DFT results

TlIn2NpI6 (R3) was studied in r²SCAN+U, where its total magnetic moment per atom equals 0.40 μ_B/atom.

Ge7Se (Cmcm) was studied in Boltzmann equation in r²SCAN+rVV10, where its off-diagonal share of the lattice thermal conductivity at 300 K from r2SCAN Boltzmann transport equals 1.14 % and its mean fractional phonon linewidth ⟨Γ/ω⟩ at T = 300 K from r²SCAN equals 0.6 %.

a ZnTe(100)/monoclinic Ga2O3(100) junction was studied in r²SCAN+rVV10 with HSE06 band edges, where its valence band offset Ev(ZnTe) − Ev(Ga2O3) equals 3.63 eV and its conduction band offset Ec(ZnTe) − Ec(Ga2O3) equals 1.49 eV.

Within r2SCAN meta-GGA, NbNiOs (P63/mmc) is found to have a modulus of elasticity in shear of 126 GPa and a Young's modulus of 329 GPa.